With r2SCAN+rVV10 with HSE06 band edges, we obtain for Te vacancy in AgGaTeSe (Cc) an emission width at 300 K (hole capture at charge -1) of 0.24 eV.
With r2SCAN, we obtain for intermetallic Co2Pb3 (P-3m1) a net moment of 0.53 μB/atom.
Calculations on intermetallic FeCu5Ga2 (P4/mmm) with r2SCAN yield a mean Bader basin volume (Fe) of 11.7 Å³, a mean Bader basin volume (Cu) of 12.0 Å³ and a mean Bader basin volume (Ga) of 13.0 Å³.
With r2SCAN, we obtain for Ru3RhAl4 (P4/mmm) an interband ε2 (3 eV) of 10 and an interband ε2 (5 eV) of 5.7.
With r2SCAN+rVV10, we obtain for MgMnTe2 (magnesium manganese telluride) (P-4m2) a net moment of 0.00 μB/atom.
With r2SCAN shifted to the HSE06 gap, we obtain for ZrMo6S8 (zirconium molybdenum sulfide) (R-3) a refractive index at 589 nm (across c) of 4.32 and a refractive index at 589 nm (along c) of 3.90.
Calculations on AgBiO3 (Cmmm) with r2SCAN yield an electrons per atom (filled shells, Ag 4d) of 9.4, a band centre from the Fermi level (filled shells, Ag 4d) of -3.75 eV, an electrons per atom (filled shells, Bi 6s) of 1.5, a band centre from the Fermi level (filled shells, Bi 6s) of -9.29 eV, an electrons per atom (filled shells, Bi 6p) of 1.2 and a band centre from the Fermi level (filled shells, Bi 6p) of -4.94 eV.
With r2SCAN+rVV10, we obtain for Fm-3m ThN(100) on Fm-3m BaS(100) a shortest distance across of 2.98 Å and an interface dipole of 0.544 eV.
Calculations on Ag3IF3 (C2/m) with r2SCAN yield an electrons per atom (filled shells, Ag 4d) of 9.8, a band centre from the Fermi level (filled shells, Ag 4d) of -2.23 eV, an electrons per atom (filled shells, I 5p) of 5.1, a band centre from the Fermi level (filled shells, I 5p) of -3.08 eV, an electrons per atom (filled shells, F 2p) of 5.7 and a band centre from the Fermi level (filled shells, F 2p) of -3.64 eV.
With r2SCAN, we obtain for CeScNi2Ge2 (cerium scandium nickel germanide) (P-3m1) a states at the Fermi level of 0.53 per eV per atom.
With Boltzmann equation in PET-MAD, on a structure that the potential relaxed and DFT didn't, we obtain for ZnVPN4 (I212121) (temperature: 300) a mean lattice thermal conductivity at 300 K by the Boltzmann equation in a learned potential of 16.52 W/(m K), a lattice thermal conductivity in its best direction at 300 K by the Boltzmann equation in a learned potential of 19.03 W/(m K), a lattice thermal conductivity in its worst direction at 300 K by the Boltzmann equation in a learned potential of 15.07 W/(m K), a ratio of the best direction's lattice thermal conductivity to the worst's at 300 K by the Boltzmann equation in a learned potential of 1.26, a mean lattice thermal conductivity with one isotope of each element at 300 K by the Boltzmann equation in a learned potential of 16.85 W/(m K) and a mean width of the phonons, as a share of their frequency, at 300 K by the Boltzmann equation in a learned potential of 0.89 %.
Calculations on a vacancy on the Ta sublattice in M-YTaO4 with HSE06 (remark: further charges may be stable) yield a transition level above valence band (-1/-2) of 2.55 eV, a transition level below conduction band (-1/-2) of 3.16 eV, a transition level above valence band (-2/-5) of 2.66 eV and a transition level below conduction band (-2/-5) of 3.05 eV.
Calculations on a (0001)-oriented surface of BaCu4As2 (barium copper arsenide) (R-3m) with PBEsol yield a work function of 1.81 eV.
Calculations on Hg3Zn4S7 (mercury zinc sulfide) (I-4m2) with TASK yield a mean electron mass of 0.19 m_e.
Calculations on BaV2F12 (barium vanadium fluoride) (C2) with r2SCAN+rVV10 yield a mean phonon frequency (Ba) of 93 cm-1, a mean phonon frequency (V) of 391 cm-1 and a mean phonon frequency (F) of 317 cm-1.
Calculations on intermetallic CaPd3Pt2 (P6/mmm) with r2SCAN yield a mean Bader charge (Ca) of 1.49 e, a mean Bader charge (Pd) of -0.15 e and a mean Bader charge (Pt) of -0.52 e.